Calculated properties

Task: estimate the rev-vdW-DF2 result for γ-indium monoselenide [#160].
Answer: unit cell volume (hexagonal axes) 358.7 Å³ and number of formula units Z 6

Q: What does DFT (r2SCAN) give for monoclinic Y2HfZrP4 [#10]?
A: The conventional cell volume is 161.9 Å³ and the number of formula units Z is 1.

Q: What does r2SCAN+rVV10 give for rhombohedral boron monoselenide [#166]?
A: The cell volume V (hexagonal axes, 12 atoms) is 194.9 Å³ and the volume per atom is 16.24 Å³.

Q: What does r2SCAN+rVV10 give for triclinic Al2Nb3SeI13 [#1]?
A: The conventional cell volume is 706.8 Å³ and the number of atoms in the cell is 19.

Q: What does DFT (PBEsol) give for trigonal CGe6Si [#156]?
A: The unit cell volume (Z = 1) is 156.6 Å³.

Task: estimate the DFT (r2SCAN) result for tetragonal LiBaO [#129].
Answer: cell volume V (Z = 4) 259.2 Å³

Q: What does DFT (r2SCAN) give for orthorhombic RaSn [#63]?
A: The unit cell volume is 344.4 Å³, the number of formula units Z is 4 and the volume per atom is 43.05 Å³.

Q: What does DFT (PBEsol) give for rhombohedral iron(III) selenide [#167]?
A: The unit cell volume (hexagonal axes) is 465.8 Å³ and the number of atoms in the cell is 30.

Task: estimate the PBE+D3(BJ) result for trigonal ordered SnS0.25Se1.75 [#156].
Answer: conventional cell volume (12 atoms) 286.2 Å³

Q: What does r2SCAN+D3(BJ) give for cubic Cu2P [#225]?
A: The unit cell volume is 158.0 Å³, the number of formula units Z is 4 and the volume per atom is 13.17 Å³.

Task: estimate the DFT (r2SCAN) result for hexagonal WOsB4 [#187].
Answer: cell volume V 55.44 Å³, number of formula units Z 1 and volume per atom 9.240 Å³

Task: estimate the DFT (PBEsol) result for rhombohedral FePdNi2 [#160].
Answer: volume of the unit cell (hexagonal axes) 142.2 Å³ and number of formula units Z 3

Task: estimate the r2SCAN+rVV10 result for η-AuSn4 [#68].
Answer: unit cell volume (20 atoms) 500.6 Å³

Q: What does DFT (r2SCAN) give for tetragonal Ta9Ir8AuGa2Ge7 [#119]?
A: The conventional cell volume is 970.9 Å³ and the number of formula units Z is 2.

Task: estimate the DFT (PBE) result for orthorhombic InLi3O2 [#67].
Answer: volume of the conventional unit cell (Z = 4) 356.5 Å³ and volume per atom 14.86 Å³

Q: What does r2SCAN+rVV10 give for rhombohedral Cs3Ru2Cl9 [#160]?
A: The unit cell volume (hexagonal axes, 42 atoms) is 1150 Å³.